Crystal; Space group; Case; Method; Remark; (1+/1-) defect level above the top of the valence band [eV]; (1+/1-) defect level below the bottom of the conduction band [eV]
Ba2P2S6; P21/c; F on S's site, site 4e at 0.14 0.21 0.96; r2SCAN+rVV10 with HSE06 band edges; further charges may be stable; 2.11; 2.19